With a constant relaxation time in r2SCAN, we obtain for sphalerite (zinc sulphide) (temperature: 900, doping: 20) a Seebeck coefficient at 900 K and an electron concentration of 10²⁰ cm⁻³ in the constant relaxation time approximation of -88 μV K⁻¹ and a p-type Seebeck coefficient S (CRTA, p = 10²⁰ cm⁻³, T = 900 K) of 345 μV K⁻¹.